2H-WS2 (space group P63/mmc), carriers: both
functional: full matrix elements in PBEsol, on HSE06's bands
mobility of electrons from a full-matrix-element calculation: 200 cm2/V·s
hole mobility μh (full matrix elements): 690 cm2/V·s